Calculated properties

Within r2SCAN with HSE06 band edges, ZrZn2 on α-Ga2O3(11-20) (remark: this method failed its lab check) is found to have an n-type barrier height of 0.65 eV and a p-type barrier height of 3.98 eV.
Within r2SCAN with hybrid band edges, Si with an a-Si0.6La0.4O1.8 overlayer (remark: a learned potential made the glass; this method failed its lab check) is found to have a conduction band offset ΔEc (positive if lower in the semiconductor) of 2.479 eV and a valence band offset ΔEv (positive if lower in the insulator) of 3.758 eV.
Within r2SCAN+rVV10 with HSE06 band edges, 1L α-In2Se3 (octahedral In down) contacted by TiTe2 (remark: this method failed a lab check: a barrier's change between two contacts, against spectra) is found to have an n-type barrier height of -0.102 eV and a p-type barrier height of 1.639 eV.
Within r2SCAN with HSE06 band edges, AlAs(001) covered by VN (remark: this method failed a lab check: a barrier's change between two contacts on one III–V crystal; this method failed a lab check: a barrier's change between two nitrides or other such compounds on Si or Ge) is found to have an n-type barrier height of 1.14 eV and a p-type barrier height of 0.85 eV.